Simulation summary

Compound  Space group  Case  Functional  Result
V2Cr3  #139  -2% biaxial strain parallel to (001)  r²SCAN  volume per atom 11.6 Å3/atom
NiCuGa6  #65  -  r²SCAN  average atomic basin volume of nickel from Bader analysis 13.2 Å³; average atomic basin volume of copper from Bader analysis 13.2 Å³; average atomic basin volume of gallium from Bader analysis 17.0 Å³
Nb3VAs4Te4  #5  under an applied pressure of 2 GPa  PBEsol+DMFT  largest persistent d-electron local moment in the paramagnet 1.757 Bohr magnetons; largest unscreened (instantaneous) d-shell local moment 2.424 Bohr magnetons
TiRh4Zn2Al  P4/mmm  (001) surface, ending in half a plane of ZnAl over 2 Rh  r²SCAN  perpendicular relaxation of the outermost zinc atoms away from the slab's central plane -0.07 Å; perpendicular relaxation of the outermost aluminum atoms away from the slab's central plane -0.35 Å
CsZnPuCl6  #149  -  r²SCAN+U  convex hull distance ΔE_hull 55 meV/atom; ρ 3.49 g cm⁻³
BaLaTe2  #166  -  vdW-DF-cx  minimum optical phonon frequency ω_min at the Γ point (imaginary modes negative) 90.39 1/cm
Mg2Pd3Ga  #65  -  r²SCAN  theoretical bandgap 0.00 eV
ClBr  #14  -  rVV10  minimum optical phonon frequency ω_min at the Γ point (imaginary modes negative) 27.11 1/cm